First-principles data

Crystal	Space group	Case	Functional	Remark	Formation energy E_f [eV]
Ti3Cu4	I4/mmm	neutral Cu vacancy, site 4e at 0 0 0.43, Cu-rich	r2SCAN meta-GGA	-	1.4
Sc4SiSe3	I4/mmm	neutral Se vacancy (site 2 of 2), 32-atom cell, from the pure elements	MS-PBEl	doubtful: it includes the strain energy of another functional's geometry	3.8
intermetallic BaSrPdAg	F-43m	V(Ag)[0] defect, 32-atom simulation cell, with respect to the elemental phases	DFT-LDA	doubtful: it includes the strain energy of another functional's geometry	0.4
intermetallic YTi3Pd12	P4/mmm	V(Pd)[0] defect (site 5 of 5), 32-atom simulation cell, with respect to the elemental phases	DFT (PBEsol)	-	2.3
Ru3Nb5O16 (ruthenium niobium oxide)	P-421m	V(O)[0] defect, under oxygen-rich conditions	r2SCAN meta-GGA	-	4.3